First-principles data

We ran DFT (r2SCAN) on tetragonal potassium trifluoromanganate (space group I4/mcm, No. 140) (remark: not the ground state) and found that its magnetic moment per formula unit is 5.0 μB.